Computed values

Compound	Space group	Functional	Result
monoclinic La4N2SeS2	No. 12	r²SCAN+rVV10 shifted to the HSE06 gap	computed onset above band gap 0.67 eV; onset of direct absorption at 10 per μm 3.35 eV; direct absorption at 589 nm 0.69 per μm; efficiency of an ideal solar cell 0.5 μm thick by direct absorption 17.1 %
monoclinic Nb2HfSe6	No. 12	r²SCAN+rVV10	nearest neighbours (Nb–Se) 2.57 Å; nearest neighbours (Hf–Se) 2.63 Å